Computed values

Q: What does HSE06 hybrid DFT give for tetragonal Ba<sub>3</sub>Lu<sub>2</sub>O<sub>5</sub>Te (space group #123)?
A: The unit cell volume is 225.3 Å³, the number of formula units Z is 1 and the volume per atom is 20.48 Å³.

Task: estimate the mBEEF result for Rh4Pt5 (space group I4/mmm).
Answer: unit-cell volume (18 atoms) 253.8 Å³

Task: estimate the PET-OMat-S (machine-learned potential) result for tetragonal CaSnO<sub>2</sub> (space group #99).
Answer: conventional cell volume 76.72 Å³ and number of atoms in the cell 4

Q: What does HSEsol give for A15 V<sub>3</sub>Sn?
A: The unit cell volume is 126.7 Å³, the number of formula units Z is 2 and the volume per atom is 15.84 Å³.

Q: What does LDA+SOC give for cubic Al<sub>4</sub>SbAs<sub>3</sub> (space group #215)?
A: The unit cell volume is 190.0 Å³ and the number of formula units Z is 1.

Q: What does r²SCAN+rVV10 give for orthorhombic LaPaN<sub>2</sub>Se (space group #38)?
A: The unit cell volume (Z = 2) is 203.9 Å³.

Q: What does rev-vdW-DF2 give for Co3Al (space group Fm-3m)?
A: The unit cell volume (16 atoms) is 178.2 Å³.

Q: What does DFT (PBEsol) give for cubic Nb<sub>6</sub>AlSb (space group #200)?
A: The unit-cell volume (8 atoms) is 142.8 Å³.

Q: What does PET-OMat-S (machine-learned potential) give for monoclinic Pb<sub>2</sub>GeSi<sub>3</sub>N<sub>8</sub> (space group #6)?
A: The unit-cell volume is 184.9 Å³ and the number of atoms in the cell is 14.

Q: What does HSE06 hybrid DFT give for rhombohedral Zn<sub>2</sub>STe (space group #160)?
A: The unit cell volume (hexagonal axes) is 583.9 Å³ and the number of atoms in the cell is 24.

Task: estimate the SevenNet-l3i5 (machine-learned potential) result for Ba2TiSnO6 (space group Fm-3m).
Answer: unit cell volume 555.7 Å³, number of atoms in the cell 40 and volume per atom 13.89 Å³

Q: What does r²SCAN+rVV10 give for NaLiNb2Te4 (space group C2/m)?
A: The unit-cell volume is 389.1 Å³ and the number of atoms in the cell is 16.

Task: estimate the r²SCAN+rVV10 result for Pt2Te3 (space group R-3m).
Answer: cell volume V (hexagonal axes, 30 atoms) 720.0 Å³

Q: What does r²SCAN+D3(BJ)-ATM give for tetragonal RbNbAsO<sub>5</sub>Cl (space group #129)?
A: The volume of the unit cell is 342.2 Å³ and the number of formula units Z is 2.

Task: estimate the r2SCAN meta-GGA result for trigonal Sr<sub>7</sub>BeTa<sub>32</sub>O<sub>88</sub> (space group #143).
Answer: volume of the conventional unit cell (Z = 1) 1670 Å³

Task: estimate the DFT (PBEsol) result for perovskite CsCaF<sub>3</sub>.
Answer: volume of the conventional unit cell (5 atoms) 90.32 Å³ and volume per atom 18.06 Å³